First-principles data

r2SCAN+rVV10 run on BiTeS (C2/m) finished: colour CIELAB (L*) = 70, colour CIELAB (a*) = 2, colour CIELAB (b*) = -6, colour CIELAB (C*) = 6
r2SCAN+rVV10 run on Pmmn RuB2(001) on Pbca PdSe2(001) (remark: this method failed a lab check: work of separation) finished: work of separation = 1.71 J/m²
r2SCAN+rVV10 shifted to the HSE06 gap run on C8H5NO8U (C2/c) finished: refractive index at 589 nm (at 15° from c) = 1.64, refractive index at 589 nm (along b) = 1.82, refractive index at 589 nm (at 31° from a) = 1.86
Boltzmann equation in r2SCAN+rVV10, with Cd's mass set to 200.6 run on Hg₂Cd₂TeSe₃ (C2), temperature: 300, mass of: Cd, mass: 200.6 finished: mean lattice thermal conductivity at 300 K by the Boltzmann equation in r2SCAN, with one element's mass changed = 0.51 W/(m K), lattice thermal conductivity in its best direction at 300 K by the Boltzmann equation in r2SCAN, with one element's mass changed = 0.54 W/(m K), lattice thermal conductivity in its worst direction at 300 K by the Boltzmann equation in r2SCAN, with one element's mass changed = 0.48 W/(m K), ratio of the best direction's lattice thermal conductivity to the worst's at 300 K by the Boltzmann equation in r2SCAN, with one element's mass changed = 1.13, mean lattice thermal conductivity with one isotope of each element at 300 K by the Boltzmann equation in r2SCAN, with one element's mass changed = 0.51 W/(m K), mean width of the phonons, as a share of their frequency, at 300 K by the Boltzmann equation in r2SCAN, with one element's mass changed = 6.89 %
DFT-r2SCAN run on FrSbO(OH)₄ (P-1) finished: formation energy = -1.39 eV per atom
DFT-r2SCAN run on HfCr₂Al₅ (I4/mmm) finished: formation energy = -0.28 eV per atom
DFT-HSE06 run on Ba2SrO3 (Immm), La on Ba's site (remark: further charges may be stable) finished: transition level above valence band (+1/0) = 3.54 eV, transition level below conduction band (+1/0) = 0.00 eV
r2SCAN+rVV10 run on Ba2AgSb2 (C2/m) finished: mean Bader charge (Ba) = 1.29 e, mean Bader charge (Ag) = -0.37 e, mean Bader charge (Sb) = -1.11 e
DFT-r2SCAN run on Pd6AuIn5 (Immm) finished: states at the Fermi level per eV per atom of its element (Pd 4d) = 0.23, states at the Fermi level per eV per atom of its element (Au 5d) = 0.092, states at the Fermi level per eV per atom of its element (In 5s) = 0.080, states at the Fermi level per eV per atom of its element (In 5p) = 0.34
DFT-r2SCAN run on Y₂Ir₄ZnGe₃ (P-4m2) finished: permittivity at 633 nm (ε1) = 2.5, permittivity at 633 nm (ε2) = 20
r2SCAN+U run on TlWF₆ (P-1) finished: mean spins with what they induce (W) = 1 μB
DFT-PBEsol run on KZn4(BO3)3 (P2/c) finished: lattice constant a = 6.928 Å, lattice constant b = 4.992 Å, lattice constant c = 12.535 Å, cell angle β = 93.52 degrees
DFT-r2SCAN run on Ti₃VC₂Sb₂ (P3m1) finished: field gradient Vzz (V) = 0.57 ×10²¹ V/m², field gradient's asymmetry (V) = 0.00, quadrupole coupling size (V) = 0.718 MHz, highest NQR line (V) = 0.154 MHz
DFT-r2SCAN run on SmZn (Pm-3m) finished: bulk modulus = 57 GPa
r2SCAN+rVV10 run on ML PtS₂/Pt (111) finished: unrelaxed work of separation = 1.60 J/m², spacing = 2.18 Å, work function of the contact = 5.85 eV, change of vacuum level on adding the sheet = -0.438 eV
DFT-r2SCAN run on La₂AlP₃ (C2/c) finished: electron mass (along b) = 0.61 m_e, electron mass (at 13° from [101]) = 1.2 m_e, electron mass (at 28° from [10−1]) = 1.5 m_e